Simulation summary

compound & symmetry & system & method & result & experiment \\
\hline
tantalum sulfide Ta2S3 & P6_322 & neutral missing S atom (VS), at the S-rich extreme & DFT-r2SCAN & E_f (unrelaxed) 4.33 eV; total moment difference (final − initial) 0.0 μ_B & - \\
rocksalt CdS & Fm-3m & Li dopant on a Cd site (LiCd), under the most favorable growth conditions for the defect & r²SCAN with HSE06 band edges & formation energy E_f of the defect with charge +1 for a Fermi level at the top of the valence band 0.53 eV; formation energy E_f of the defect with charge -1 for a Fermi level at the top of the valence band 1.03 eV & - \\
barium strontium sulfide Ba5SrS6 & C2/m & - & r²SCAN and r²SCAN+rVV10 & high-frequency dielectric constant 4.40; ε_ionic 8.01; refractive index 2.10; optical birefringence 0.001; sub-bandgap reflectance 0.126; optical polarizability 48.3 Å³ per formula unit & - \\
anti-bixbyite Mg3P2 & - & - & DFT-r2SCAN & α_V/3 at 100 K 3.4 ×10⁻⁶ K⁻¹; α_V/3 at 200 K 7.8 ×10⁻⁶ K⁻¹; α_V/3 at 300 K 9.5 ×10⁻⁶ K⁻¹; α_V/3 at 400 K 10.1 ×10⁻⁶ K⁻¹; α_V/3 at 500 K 10.5 ×10⁻⁶ K⁻¹; α_V/3 at 700 K 10.8 ×10⁻⁶ K⁻¹ & - \\
MgPb2Sn2Te5 & R3m & - & DFT-r2SCAN & formation energy from the elements -0.49 eV atom⁻¹ & - \\
LaRhPtP & P4/nmm & - & DFT-r2SCAN & DOS(E_F) 0.55 per eV per atom & - \\
intermetallic YScPd4Al2 & P-6m2 & - & DFT-r2SCAN & interband ε_2 at 3 eV 11; interband ε_2 at 5 eV 7.0 & - \\
bromellite (BeO) & - & H-F pair (H_i–F_O) & DFT-HSE06 & ε(0/2+) − E_v 4.35 eV; E_c − ε(0/2+) 5.23 eV; ε(2-/0) − E_v 8.53 eV; E_c − ε(2-/0) 1.05 eV & - \\
scandium ruthenium gallium boride Sc2Ru5GaB2 & P4/mbm & - & DFT-r2SCAN & number of electrons in occupied 4p states per Ga atom 2.3; band center ε_4p − E_F of occupied Ga states -3.16 eV; number of electrons in occupied 2p states per B atom 2.4; band center ε_2p − E_F of occupied B states -3.89 eV & - \\
defect chalcopyrite ZnIn2Se4 & - & electrons in the conduction band & r²SCAN + SOC & Seebeck coefficient (1e+18 cm⁻³ doping, 600 K) -344 μV/K; Seebeck coefficient (1e+19 cm⁻³ doping, 600 K) -163 μV/K; Seebeck coefficient (1e+20 cm⁻³ doping, 600 K) -52 μV/K & - \\
Li2CuIn2AlTe6 & I-42d & (106) surface & DFT-r2SCAN & specific surface energy 0.37 J m⁻² & - \\
zinc manganese tin oxide ZnMn2SnO6 & R3 & - & r²SCAN+U & effective density of states in the valence band at 300 K 8.9e+19 cm⁻³; VB1–VB2 splitting in the spin channel of the VBM 0.20 eV; energy separation between the spin-up and spin-down valence-band maxima 1.70 eV & - \\
intermetallic HfZrMo & I4mm & - & DFT-r2SCAN & total magnetic moment per atom 0.23 μB per atom & - \\
intermetallic Pt5Al3 & Pbam & - & DFT-r2SCAN & modulus of rigidity (G) 70.9 GPa; elastic modulus (E) 192 GPa; Poisson's ratio 0.36; density ρ 15.1 g/cm3; hydrostatic bulk modulus 221 GPa; elastic anisotropy index Aᵁ 0.44 & density 15.342 g/cm³ (X-ray) \\
Sr3Mn2TaO9 & P-3m1 & - & r²SCAN+U & V_zz at the Mn nucleus -3.18 ×10²¹ V/m²; EFG asymmetry parameter η at the Mn site 0.02; magnitude of e²qQ/h at the Mn site 25.3 MHz; maximum manganese nuclear quadrupole resonance (NQR) frequency 7.60 MHz; V_zz at the Ta nucleus -10.9 ×10²¹ V/m²; EFG asymmetry parameter η at the Ta site 0.21 & - \\
cesium chromium chloride Cs3Cr2Cl9 & P6_3/mmc & temp. 300 K & r²SCAN+U+rVV10 & intragranular κ_lat along the a axis (grain size 100 nm) 0.62 W m-1 K-1; b-axis lattice thermal conductivity of a single 100 nm grain 0.62 W m-1 K-1; intragranular κ_lat along the c axis (grain size 100 nm) 0.55 W m-1 K-1 & - \\
Sn2Ge3SeTe4 & Imm2 & - & DFT-PBEsol & minimum optical phonon frequency ω_min at the Γ point (imaginary modes negative) -41.60 cm^-1 & - \\
tetragonal double perovskite Sr2CdWO6 & I4/m & - & DFT-r2SCAN & formation energy from the elements -2.62 eV atom⁻¹ & - \\
WVSiGe3 & Cm & - & DFT-r2SCAN & electronic density of states near the Fermi level (within about 0.2 eV) 0.347 states/eV per atom; orientationally averaged unscreened plasma frequency 3.735 eV; direction-averaged ρλ 17.03 10⁻¹⁶ Ω m² & - \\
C5H11IN2OS & P-1 & - & DFT-HSE06 & theoretical direct gap E_g^dir 4.56 eV; theoretical band gap including spin-orbit coupling 4.48 eV; theoretical E_g^dir (with SOC) 4.48 eV & - \\
AgGa2ZrO6 & C2/c & - & DFT-r2SCAN & largest local moment 0.45 μ_B; net magnetization 0.00 T; energy by which FM order is favored over the best competing order -2 meV per magnetic atom & - \\
potassium silver tin telluride K2Ag2SnTe4 & Fmm2 & - & r²SCAN+rVV10 & number of electrons in occupied 5p states per Sn atom 2.3; number of electrons in occupied 5s states per Te atom 1.8; DOS-weighted average of E − E_VBM over occupied Te 5s states -10.92 eV; number of electrons in occupied 5p states per Te atom 4.7; DOS-weighted average of E − E_VBM over occupied Te 5p states -2.24 eV & - \\
rubidium europium iodide Rb2EuI4 & Pbam & - & r²SCAN+rVV10 & net magnetization 0.25 T & - \\
CaLa9Cr5Ti5O30 & P1 & - & r²SCAN+U & mean atomic volume 12.1 Å³ per atom & - \\